Simulation summary

monoclinic LaBi$_3$Te$_6$ (P2$_1$/m) by r2SCAN shifted to the HSE06 gap + spin-orbit coupling -> theoretical onset–gap separation (E$_{onset}$ − E$_{gap}$) 0.14 eV, optical absorption edge at 10 μm⁻¹ (direct transitions only) 1.09 eV, α at 589 nm (direct transitions only) 45 per μm, ideal PCE at 0.5 μm absorber thickness (direct transitions only) 6.1 %
I4$_1$/amd TaBO$_4$(100) deposited on P4mm BaTiO$_3$(110) by r2SCAN+rVV10 -> work of separation (WoS) 2.10 J m⁻², minimum atom–atom distance between film and substrate 2.02 angstrom, interfacial dipole energy 2.31 eV
diamond cubic Si (Fd$\bar{3}$m), pair made of Ni in an interstitial position and substitutional Al (Ni$_{i}$–Al$_{Si}$) by DFT (r2SCAN) -> (-/0) charge transition level above the VBM 0.39 eV
Pm$\bar{3}$m Ti$_3$AlC(100)/R$\bar{3}$m LaCuO$_2$(01$\bar{1}$2) contact by r2SCAN+rVV10 with HSE06 band edges (remark: this method failed a lab check: a barrier's change between two metals on one substrate) -> n-type barrier height 1.46 eV, p-type barrier height 2.35 eV
tetragonal Rh$_2$Cu$_3$ (I4/mmm), under an applied pressure of 4 GPa by PET-OMat-S (machine-learned potential) -> minimum optical phonon frequency ω$_{min}$ at the Γ point (imaginary modes negative) 97.93 1/cm
triclinic SrCuMg(PO$_4$)$_2$ (P$\bar{1}$) by DFT (r2SCAN) -> enthalpy of formation -2.57 eV per atom
WPd6Ga (P4/mmm) by DFT (r2SCAN) -> R(450 nm) 64 %, R(550 nm) 67 %, R(633 nm) 60 %, R(650 nm) 60 %
LaCuHf2N4 (Cmcm), Hf on Cu's site by r2SCAN with HSE06 band edges (remark: further charges may be stable) -> (2+/3+) charge transition level above the VBM 0.97 eV, (2+/3+) charge transition level below the CBM 0.03 eV, (+/2+) charge transition level above the VBM 0.99 eV, (+/2+) charge transition level below the CBM 0.01 eV, (0/+) charge transition level above the VBM 1.00 eV, (0/+) charge transition level below the CBM 0.00 eV
CaMgB14 (Imma) by hybrid DFT (HSE06) -> theoretical smallest direct gap 2.11 eV, theoretical band gap with SOC 1.77 eV
RaSr2MgSi2O8 (P-3m1) by DFT (r2SCAN) -> Si–O nearest-neighbor distance 1.61 angstrom, Mg–O nearest-neighbor distance 2.08 angstrom, Sr–O nearest-neighbor distance 2.43 angstrom, Ra–O nearest-neighbor distance 2.86 angstrom
NiAs-type FeTe by DFT (r2SCAN) (remark: doubtful; without LO-TO splitting) -> highest optical phonon frequency at Γ 176 1/cm
orthorhombic KNaPo (Pnma) by r2SCAN+rVV10 -> per-atom electron population of the occupied K(3p) states 6.0, centre of gravity of the occupied K 3p states with respect to the top of the valence band -13.92 eV, per-atom electron population of the occupied Po(6p) states 5.3, centre of gravity of the occupied Po 6p states with respect to the top of the valence band -0.82 eV